## Li3BiTe4 (space group Cmmm)
GGA-PBEsol results
lowest Γ-point phonon frequency excluding acoustic modes (imaginary reported as negative): 35.92 cm-1

## D023 MgAg3 (space group I4/mmm)
r²SCAN results
bulk modulus B_0: 88 GPa

## YSc2Sb3 (space group I4/mmm)
HSE06 results
calculated SOC-corrected band gap: 0.00 eV

## Ti4SiN3 (space group P63/mmc)
r²SCAN results
DOS(E_F): 0.45 per eV per atom

## TiW2Si6 (space group C222)
r²SCAN results
remark: metallic, and in good metals electrons carry most of the heat
bulk modulus divided by modulus of rigidity: 1.27
longitudinal wave speed c_L: 7.27 km s⁻¹
speed of sound (transverse waves): 4.51 km s⁻¹
average sound speed v_avg: 4.97 km s⁻¹
Debye temperature: 621 K
minimal lattice thermal conductivity (k_min): 1.6 W/mK

## TaPtCu (space group P-6m2)
EAM (force field) results
remark: without LO-TO splitting
ω_max(Γ): 197 cm-1

## Mg4PdGa2 (space group Cmmm)
r²SCAN results
44 component of the elastic stiffness tensor in Voigt notation: 60.5 GPa
55 component of the elastic stiffness tensor in Voigt notation: 38.4 GPa
66 component of the elastic stiffness tensor in Voigt notation: 52.8 GPa

## LiCr(TeO3)2 (space group P3)
HSE06, on the structure from r2SCAN+U, of the electrons alone, at long wavelengths results
refractive index: 1.975
birefringence: 0.239

## BaLa2PtO5 (space group P4/mbm), O monovacancy, site 2b at 0 0 0.5, in the growth that favours it most
r2SCAN with HSE06 band edges results
remark: further charges may be stable
formation energy E_f of the defect with charge +2 for a Fermi level at the top of the valence band: -1.20 eV
formation energy E_f of the defect with charge +1 for a Fermi level at the top of the valence band: 1.17 eV
formation energy E_f of the defect with charge 0 for a Fermi level at the top of the valence band: 1.94 eV

## Ag4HgGe2S7 (space group Cc)
r²SCAN results
electron DOS mass m_de: 0.17 m_0
N_c at 300 K: 1.8e+18 cm⁻³
E_CB2 − E_CB1: 1.00 eV
m_h: 1.5 m_0
density of states effective mass of holes: 2.5 m_0
valence band effective density of states N_v at 300 K: 9.8e+19 cm⁻³

## glassy Fe56Co20B16Ta8
r²SCAN results
remark: a learned potential made the glass
mass per unit volume: 8.84 g/cm³

## Hf4Mn3Zn6 (space group R-3m)
r²SCAN results
net magnetic moment μ: 0.49 μB per atom

## In2Ga5Sb7 (space group R3m)
MACE-MPA-0 (machine-learned potential) results
ΔH_f: -0.13 eV atom⁻¹

## Ti4N3 (space group C2/m)
r²SCAN results
real part of the dielectric constant at a wavelength of 633 nm: 0.14
imaginary dielectric function ε_2(633 nm): 20

## Rb2Er2HfTe6 (space group C2/m)
r2SCAN+rVV10 results
electron band mass: 0.58 m_0

## SrHgF6 (space group R-3m)
r²SCAN results
mean Sr Bader volume: 16.7 Å3
mean Hg Bader volume: 14.5 Å3
mean F Bader volume: 13.6 Å3